compound & symmetry & system & functional & tin isomer shift referenced to SnO2 or CaSnO3 [mm/s] & Mössbauer quadrupole splitting of tin [mm/s] & EFG Vzz (Sn) [×10²¹ V/m²] & EFG asymmetry (Sn) \\
\hline
Hf4AlSnN2 & P-6m2 & 119Sn Mössbauer spectrum & DFT (r2SCAN) & 1.90 & 1.99 & -24.0 & 0.00 \\